At the MACE-MPA-0 (machine-learned potential) level, CaPb5SnGeO2 (Amm2, #38) shows a unit cell volume of 508.1 Å³ and a number of formula units Z of 2.
According to rVV10, PbMgS2 (C2/m, #12) (remark: doubtful: it relaxed to a cell whose proportions differ from the given one's by over 8%) has a unit cell volume of 180.9 Å³ and a number of formula units Z of 2.
According to DFT (PBE), tetragonal CaTiO3 (I4/mcm) has a conventional cell volume (20 atoms) of 229.8 Å³.
According to MS2, Hf2CN (R-3m, #166) has a cell volume (hexagonal axes, 12 atoms) of 142.0 Å³.
At the r2SCAN meta-GGA level, SnGeO3 (R-3) shows a unit cell volume (hexagonal axes) of 463.2 Å³ and a number of formula units Z of 6.
According to r2SCAN meta-GGA, CrAgAl2 (P4/mmm, #123) has a unit cell volume (Z = 1) of 60.32 Å³.
According to DFT (PBEsol), TiTaO4 (I41md, #109) has a unit cell volume of 266.9 Å³ and a number of atoms in the cell of 24.
According to r2SCAN meta-GGA, FrRuF6 (R-3m, #166) has a cell volume (hexagonal axes, 24 atoms) of 465.4 Å³.
At the r2SCAN meta-GGA level, ScNi2B2C (I4/mmm) shows a unit cell volume (Z = 2) of 120.0 Å³.
At the r2SCAN meta-GGA level, Co4Si (P-1, #2) shows a cell volume V (20 atoms) of 212.8 Å³ and a volume per atom of 10.64 Å³.
According to r2SCAN+rVV10, thallium tetrafluoroborate (Pnma, #62) has a unit cell volume (Z = 4) of 353.8 Å³ and a volume per atom of 14.74 Å³.
At the DFT (PBE) level, CuAu-ordered GaAlAs2 (P-4m2, #115) shows a unit cell volume of 94.61 Å³ and a number of formula units Z of 1.
According to r2SCAN meta-GGA, Na2BeTiS4 (I-4, #82) has a unit cell volume of 353.6 Å³, a number of formula units Z of 2 and a volume per atom of 22.10 Å³.
At the DFT (PBEsol) level, La2CH (R-3m, #166) shows a unit cell volume (hexagonal axes) of 226.8 Å³ and a number of formula units Z of 3.
According to DFT (PBEsol), bismuth (P4/nmm, #129) has a conventional cell volume (2 atoms) of 66.63 Å³.
According to DFT (PBE), NiCuCd3P10 (R3m, #160) has a unit cell volume (hexagonal axes, 45 atoms) of 878.4 Å³.
According to r2SCAN meta-GGA, CuInSnS4 (I-4) has a cell volume V (Z = 2) of 332.5 Å³.
At the r2SCAN+rVV10 level, SrHgMo2O8 (I-4) shows a unit cell volume of 325.4 Å³ and a number of formula units Z of 2.
At the r2SCAN+rVV10 level, Ti2Ni7 (Fmmm, #69) shows a volume of the unit cell (36 atoms) of 413.6 Å³ and a volume per atom of 11.49 Å³.
According to r2SCAN meta-GGA, CaAl2O(BO3)2 (R32, #155) has a unit cell volume (hexagonal axes) of 471.2 Å³ and a number of formula units Z of 3.
According to DFT (PBE), Cd3SeTe2 (P-3m1, #164) has a cell volume of 163.2 Å³ and a number of atoms in the cell of 6.
According to DFT (PBEsol), Cs2TeI4 (I4/mmm, #139) has a cell volume (Z = 2) of 707.7 Å³ and a volume per atom of 50.55 Å³.
At the DFT (PBEsol) level, Al3InAsSb3 (Cm) shows a volume of the unit cell (16 atoms) of 458.8 Å³ and a volume per atom of 28.67 Å³.
According to MACE-MPA-0 (machine-learned potential), ordered Sn0.5Ge0.25Si0.25 (Pmm2, #25) has a volume of the unit cell (4 atoms) of 112.1 Å³.
At the r2SCAN+rVV10 level, RbMn2AlO6 (P1, #1) shows a cell volume V of 139.1 Å³ and a number of atoms in the cell of 10.
At the MACE-MPA-0 (machine-learned potential) level, Ru2Si (Pnma, #62) shows a unit cell volume (Z = 4) of 157.7 Å³.
According to DFT (PBEsol), W3SeO12 (Pmmm, #47) has a cell volume of 207.6 Å³ and a number of formula units Z of 1.
According to r2SCAN+U, MnTiCl5 (C2/m, #12) has a cell volume of 706.2 Å³, a number of atoms in the cell of 28 and a volume per atom of 25.22 Å³.
At the r2SCAN+rVV10 level, Li2Cu2UTe4 (C2/m) shows a volume of the conventional unit cell (18 atoms) of 455.9 Å³ and a volume per atom of 25.33 Å³.
At the DFT (PBE) level, B20 RuGe (P213, #198) shows a volume of the conventional unit cell of 117.1 Å³ and a number of atoms in the cell of 8.
According to DFT (PBEsol), BaPdCuGa (R3m) has a cell volume (hexagonal axes, 12 atoms) of 271.1 Å³.
At the r2SCAN+rVV10 level, GeV2Se5 (P-1, #2) shows a cell volume V (16 atoms) of 350.9 Å³.